DFT results

formula	space group	case	theory	remark	defect formation energy with EF halfway between the VBM and CBM [eV]
HfZrO4	Cmmm, #65	H_i center, in the growth environment that most promotes this defect	r²SCAN with HSE06 band edges	further charges may be stable	0.71
orthorhombic GaAlN2	Pmc21, #26	Ga_Al center, in the growth environment that most promotes this defect	r²SCAN with HSE06 band edges	-	0.09